First-principles data

At the r2SCAN+rVV10 level, FrHgAmSe$_{3}$ (space group Cmcm, no. 63) shows an absolute local spin moment on Am including SOC of 5.81 Bohr magnetons and a net spin moment with SOC of 5.85 μB per formula unit. According to r2SCAN+rVV10, TlBaPuCl$_{6}$ (space group P-31c, no. 163) has an absolute local spin moment on Pu including SOC of 4.54 Bohr magnetons and a net spin moment with SOC of 4.85 μB per formula unit.